crystal	symmetry	case	method	maximum first-shell bond length around hafnium [Å]	average transverse strain [%]
Hf2N2S	#71	-3.6% uniaxial deformation along [010]	DFT-PBEsol	2.124	1.160